Simulation summary

Ir3Mn3Pd2 [P4mm, tetragonal] / r²SCAN / V/N 14.1 Å³/atom
HoBiSe3 [Pnma] / r2SCAN+rVV10 / V/N 28.6 Å³/atom
Ca2CuAgNiO2S2 [I-4m2] / r²SCAN (remark: doubtful) / V/N 15.0 Å³/atom
GeSi2Sn2 [R3m, rhombohedral], -2.4% axial strain in the [0001] direction / PET-OMat-S (machine-learned potential) / V/N 26.7 Å³/atom